We ran r²SCAN shifted to the HSE06 gap + spin-orbit coupling on sodium neptunium nitride (Na2NpN3) (space group C2/m, No. 12) and found that its zero-frequency electronic refractive index is 2.72, its ε∞ is 7.40, its 589 nm refractive index is 2.90, its Δn(λ → ∞) is 0.740, its optical birefringence at 589 nm is 0.963 and its direct optical absorption onset E_onset at 1 μm⁻¹ is 1.83 eV.